La2ZnPdO6 [P21/c] was studied in r²SCAN, where its isochoric heat capacity CV at T = 50 K equals 36 J/(mol K), its isochoric heat capacity CV at T = 100 K equals 94 J/(mol K), its isochoric heat capacity CV at T = 200 K equals 169 J/(mol K), its isochoric heat capacity CV at T = 298 K equals 204 J/(mol K), its isochoric heat capacity CV at T = 600 K equals 236 J/(mol K) and its isochoric heat capacity CV at T = 1000 K equals 244 J/(mol K). Within r²SCAN, IrPTe [P2₁/c] is found to have an isochoric heat capacity CV at T = 50 K of 14.7 J/(mol K), an isochoric heat capacity CV at T = 100 K of 37.8 J/(mol K), an isochoric heat capacity CV at T = 200 K of 59.4 J/(mol K), an isochoric heat capacity CV at T = 298 K of 66.9 J/(mol K), an isochoric heat capacity CV at T = 600 K of 72.6 J/(mol K) and an isochoric heat capacity CV at T = 1000 K of 74.1 J/(mol K). CdZnSeS [P3m1] was studied in r²SCAN, where its isochoric heat capacity CV at T = 50 K equals 34.4 J/(mol K), its isochoric heat capacity CV at T = 100 K equals 64.8 J/(mol K), its isochoric heat capacity CV at T = 200 K equals 87.6 J/(mol K), its isochoric heat capacity CV at T = 298 K equals 94.0 J/(mol K), its isochoric heat capacity CV at T = 600 K equals 98.4 J/(mol K) and its isochoric heat capacity CV at T = 1000 K equals 99.2 J/(mol K). Within r²SCAN, Nd₂SnS₅ [Pbam] is found to have an isochoric heat capacity CV at T = 50 K of 49.6 J/(mol K), an isochoric heat capacity CV at T = 100 K of 113.6 J/(mol K), an isochoric heat capacity CV at T = 200 K of 168.8 J/(mol K), an isochoric heat capacity CV at T = 298 K of 184.0 J/(mol K), an isochoric heat capacity CV at T = 600 K of 195.2 J/(mol K) and an isochoric heat capacity CV at T = 1000 K of 198.4 J/(mol K).